According to r2SCAN, BaCu₂GeS₃Se in P1 has a lowest zone-center optical phonon frequency (negative if imaginary) of 34.97 1/cm.

According to r2SCAN, K₂AuBr₂Cl₂ in Cmmm has a lowest zone-center optical phonon frequency (negative if imaginary) of 47.20 1/cm.

According to PBEsol, moganite (SiO₂) in C2/c (+0.5% biaxial strain in the (010) plane) has a lowest zone-center optical phonon frequency (negative if imaginary) of 55.34 1/cm, an average high-frequency dielectric constant of 2.449 and a n_avg (long-wavelength limit, mean over directions) of 1.565. In the lab, unstrained SiO2 (amorphous) shows an electronic permittivity of 2.25 and a refractive index of 1.46 (infrared).

At the PBEsol level, ordered AgCl₀.₇₅Br₀.₂₅ in I4̄2m shows a lowest zone-center optical phonon frequency (negative if imaginary) of 15.77 1/cm.